Simulation summary

SevenNet-l3i5 (machine-learned potential) run on RuIrO4 in Cmmm finished: lowest optical phonon frequency at Γ (imaginary shown as negative) = 122.7 cm-1
r²SCAN run on tetragonal Ga2AlNP2 in I-4m2, No. 119, (100) surface plane, film thickness 3.6 Å finished: VBM depth below vacuum = 5.48 eV